{"compound": "In3Tl3Cd7RbSb13", "space_group": "R3m, #160", "method": "r2SCAN+rVV10", "E_f [eV atom⁻¹]": -0.1}